Calculated properties

Compound & Symmetry & System & Functional & Average Mössbauer isomer shift (IS) referenced to iridium metal [mm/s] \\
\hline
ZrIrP & P2_1/m & 193Ir nuclear gamma resonance (NGR) spectrum & r²SCAN & -0.73 \\
La2HfIr4Si3 & P-4m2 & 193Ir nuclear gamma resonance (NGR) spectrum & r²SCAN & 0.79 \\